Computed values

| Compound | Space group | System | Method | Lowest q = 0 optical phonon frequency ν_opt (minus sign if imaginary) [cm-1] |
|---|---|---|---|---|
| TaRuCoAl9 | R3 | - | PET-OMat-S (machine-learned potential) | 111.6 |
| orthorhombic Ba2Pt2RhAuB4 | C222, No. 21 | - | PET-OMat-S (machine-learned potential) | 42.36 |
| rhombohedral Zn2Mg2SeTe3 | R3m, No. 160 | - | PET-MAD-S 1.6 (machine-learned potential) | 31.99 |
| hexagonal fluorine | P63/m, No. 176 | at 2 GPa | HSE06+D3 | -57.95 |
| Hg5Se4Te | R3m | +1.2% uniaxial strain along [0001] | r2SCAN | 15.48 |
| cubic Sr2TiGeO6 | Fm-3m, No. 225 | - | MACE-MPA-0 (machine-learned potential) | 31.68 |
| delta′-niobium nitride | P63/mmc, No. 194 | +0.5% biaxial strain in the (11-20) plane | r2SCAN | 171.2 |
| tetragonal Ca2VO4 | I4/mmm, No. 139 | on the lattice of Sr2VO4 | PBEsol | 61.35 |